Computed values

Within r2SCAN and PBEsol, orthorhombic Cu1 Gd2 K1 S4 (space group No. 63) is found to have a strongest infrared line of 188 cm-1, a strongest infrared line's intensity of 1043 km/mol, a total infrared intensity of 3041 km/mol and a highest polar longitudinal frequency of 328 cm-1.